DFT results

| Crystal | Space group | System | Theory | Electron-phonon coupling constant |
|---|---|---|---|---|
| TaGe | Pnma | - | linear response in r²SCAN | 1.60 |
| Li3BO | R-3m | spin-orbit: if heavy | linear response in r²SCAN | 0.58 |